Calculated properties

Bi3GaS6 (space group Cmc21) by r²SCAN+rVV10 => hydrostatic bulk modulus 60.0 GPa